Calculated properties

compound & symmetry & theory & result \\
\hline
monoclinic Cu$_{2}$MnS$_{2}$Se$_{2}$Sn & C2 & r2SCAN & mean phonon frequency (Cu) 112 cm-1; mean phonon frequency (Mn) 157 cm-1; mean phonon frequency (Sn) 137 cm-1; mean phonon frequency (Se) 151 cm-1; mean phonon frequency (S) 257 cm-1 \\
orthorhombic lithium iron orthosilicate & Pmn2$_{1}$ & r2SCAN+U & mean phonon frequency (Li) 437 cm-1; mean phonon frequency (Fe) 197 cm-1; mean phonon frequency (Si) 580 cm-1; mean phonon frequency (O) 487 cm-1 \\